Computed values

* C₁₀H₁₂O₄N₂ (space group P-1, No. 2): r2SCAN+rVV10 main component Vzz of the EFG tensor at N -7.41 ×10²¹ V/m², N quadrupolar asymmetry parameter ηQ 0.38, absolute value of the nuclear quadrupole coupling constant of nitrogen 3.66 MHz, highest NQR transition frequency for N 3.09 MHz
* Mg₄Ag₁₅Sn intermetallic (space group P4/mmm, No. 123): r2SCAN meta-GGA abs. cross section per particle volume (small sphere in water, 400–700 nm) 25 μm²/μm³, abs. cross section per particle volume (small sphere in water, 700–1350 nm) 1.3 μm²/μm³
* Ag₂S (silver sulfide) (space group P2₁2₁2₁, No. 19), free carriers (electrons): HSE06+SOC thermoelectric power at 900 K and a carrier density of 1e+18 cm⁻³ -84 uV/K, thermoelectric power at 900 K and a carrier density of 1e+19 cm⁻³ -101 uV/K, thermoelectric power at 900 K and a carrier density of 1e+20 cm⁻³ -76 uV/K
* Ba₂AgAuO₄ (barium silver gold oxide) (space group C2/m, No. 12): MS0 hole effective mass mh* harmonically averaged over directions 1.211 m_0
* C₁₆H₈N₆ (space group P2₁/c, No. 14): r2SCAN+rVV10 ΔEf 0.2 eV atom⁻¹
* Mg₆AgIn₂ intermetallic (space group P-62m, No. 189): r2SCAN meta-GGA abs. cross section per particle volume (small sphere in water, 400–700 nm) 7.7 μm²/μm³, abs. cross section per particle volume (small sphere in water, 700–1350 nm) 2.1 μm²/μm³
* I-42d ZnSiAs2(110) on P-3m1 CaMg2Bi2(0001): r2SCAN+rVV10 with HSE06 band edges CBO (film relative to the substrate) 0.41 eV
* Ta₃Si₄ (tantalum silicide) (space group I4/mmm, No. 139): rVV10 D(E) averaged from about 0.2 eV below to about 0.2 eV above EF 0.426 states/eV per atom
* YZnAsO (space group P6₃mc, No. 186): r2SCAN+rVV10 theoretical density 5.81 g/cc, E_hull (compound itself excluded from the hull) 114 meV per atom, atomisation energy per atom 4.92 eV atom⁻¹
* BaSi₆N₈ (space group Imm2, No. 44): r2SCAN meta-GGA mean vibrational wavenumber of the Ba sublattice 89 1/cm, mean vibrational wavenumber of the Si sublattice 523 1/cm, mean vibrational wavenumber of the N sublattice 645 1/cm
* Tl₂UBr₄F₂ (space group C2/m, No. 12): r2SCAN+U site-projected magnetic moment of U 1.58 μ_B, site-projected magnetic moment of F -0.04 μ_B
* τ7-Fe₂Al₃Si₃, at T = 600 K: r2SCAN meta-GGA (remark: metallic, and in good metals electrons carry most of the heat; the lattice part leaves out scattering by electrons, so may be too high) lattice thermal conductivity κL of an individual 100 nm crystallite along the a axis 1.4 W/(m K), lattice thermal conductivity along the b axis within a single 100 nm grain 1.5 W/(m K), lattice thermal conductivity along the c axis within a single 100 nm grain 1.6 W/(m K)
* Ac₂NBr₃ (space group Ibam, No. 72): r2SCAN+rVV10 CBM effective mass 0.75 m_0
* Zn(IO₃)₂ (space group P2₁/c, No. 14): r2SCAN+rVV10 net spin moment 0.0 μB per atom
* CaAs₂O₆ (space group P-31m, No. 162), point defect N(O), under the most favorable growth conditions for the defect: r2SCAN with HSE06 band edges energy of formation for net charge +1 with the electron chemical potential at the VBM 2.63 eV, energy of formation for net charge 0 with the electron chemical potential at the VBM 3.80 eV, energy of formation for net charge -1 with the electron chemical potential at the VBM 6.94 eV
* LaCrO₃ (lanthanum chromium oxide) (space group Pm-3m, No. 221): r2SCAN+U (remark: without LO-TO splitting) highest Γ-point phonon frequency 641 1/cm
* CsBaNpO₄ (cesium barium neptunium oxide) (space group I4mm, No. 107): r2SCAN+U absolute value of the nuclear quadrupole coupling constant of barium 14.7 MHz, highest NQR transition frequency for Ba 7.35 MHz
* MgIrF₆ (magnesium iridium fluoride) (space group P312, No. 149): r2SCAN meta-GGA VB1–VB2 splitting in the spin channel of the VBM 0.00 eV
* K3TlNp2Te6 (space group C2/m): r2SCAN+rVV10 unsigned on-site spin magnetic moment (Np, w/ SOC) 3.11 μ_B, unsigned on-site spin magnetic moment (Te, w/ SOC) 0.08 μ_B
* HfGeTe (space group P4/nmm, No. 129), free carriers (electrons): r2SCAN+SOC (remark: The undoped crystal's own electrons and holes change the coefficient by 10 μV/K or more up to 10²¹ per cm³ at 300 K, up to 10²¹ at 600 K and up to 10²¹ at 900 K, and the second set's often at heavier doping and lower temperature too. Those values, of which some even have their sign reversed, hang on the overlap, and on giving electrons and holes the same relaxation time. r2SCAN can close a real gap. HSE06 gives these bands no gap) thermoelectric power at 900 K and a carrier density of 1e+18 cm⁻³ -1 uV/K, thermoelectric power at 900 K and a carrier density of 1e+19 cm⁻³ -1 uV/K, thermoelectric power at 900 K and a carrier density of 1e+20 cm⁻³ -1 uV/K
* MgMnInS₄ (magnesium manganese indium sulfide) (space group Imma, No. 74): r2SCAN meta-GGA site-projected magnetic moment of Mn 3.82 μ_B
* ZnGaCr₄S₈ (zinc gallium chromium sulfide) (space group F-43m, No. 216): DFT (PBEsol) intrinsic resistivity at 300 K 68 μΩ·cm
* Mg₄ZnTe₅ (magnesium zinc telluride) (space group R3m, No. 160): DFT (PBEsol) lowest optical phonon frequency at Γ (imaginary shown as negative) 23.21 1/cm, relative permittivity εr (electronic contribution, averaged over directions) 6.261, long-wavelength index of refraction (isotropic average) 2.502, Δn (ne − no) -0.052
* TiFe₂Pt intermetallic (space group P4/mmm, No. 123): r2SCAN meta-GGA theoretical density 10.9 g/cc
* Fr₃EuF₆ (francium europium fluoride) (space group R-3m, No. 166): r2SCAN meta-GGA main component Vzz of the EFG tensor at F 0.60 ×10²¹ V/m², F quadrupolar asymmetry parameter ηQ 0.56
* Mg₄ZnSe₂Te₃ (space group R3m, No. 160): PET-OMat-S (machine-learned potential) lowest optical phonon frequency at Γ (imaginary shown as negative) 26.12 1/cm
* Y₅ZrIr₆ intermetallic (space group Immm, No. 71): r2SCAN meta-GGA bare intraband plasma frequency ħω_p 4.69 eV, lowest principal unscreened plasma frequency 3.72 eV, lowest plasmon frequency 11.15 eV, −ε′/ε″ (633 nm) 0.58, opaque-surface solar absorptance α_sol 39 %, visible light transmittance of a 10 nm film 42 %
* NbOF₃ (space group Cmcm, No. 63), point defect Nbᵢ: r2SCAN+rVV10 with HSE06 band edges (remark: further charges may be stable) ZPL energy for hole capture by the +4 charge state 3.10 eV, lattice relaxation energy for hole capture by the +4 charge state 1.30 eV, avg. phonon energy (h⁺ capture at q = +4) 66 meV, Huang–Rhys factor (lower bound) for hole capture in the +4 charge state 19.7, free-to-bound emission peak (radiative hole capture, initial q = +4) 1.80 eV
* Ta₂WGe₆ (tantalum tungsten germanide) (space group C222, No. 21): SevenNet-l3i5 (machine-learned potential) lowest optical phonon frequency at Γ (imaginary shown as negative) 82.19 1/cm
* Ti₂Co₅NiAl₄ intermetallic (space group I4/mmm, No. 139): HSE06 hybrid DFT D(E) averaged from about 0.4 eV below to about 0.4 eV above EF 0.438 states/eV per atom
* La₂AgAlSe₅ (lanthanum silver aluminum selenide) (space group Cmc2₁, No. 36): r2SCAN+rVV10 main component Vzz of the EFG tensor at Ag 2.20 ×10²¹ V/m², Ag quadrupolar asymmetry parameter ηQ 0.44, main component Vzz of the EFG tensor at Al 0.55 ×10²¹ V/m², Al quadrupolar asymmetry parameter ηQ 0.68, absolute value of the nuclear quadrupole coupling constant of aluminum 1.95 MHz, highest NQR transition frequency for Al 0.544 MHz
* In3Ga (space group Pmmn): r2SCAN meta-GGA abs. cross section per particle volume (small sphere in water, 400–700 nm) 4.8 μm²/μm³, abs. cross section per particle volume (small sphere in water, 700–1350 nm) 1.4 μm²/μm³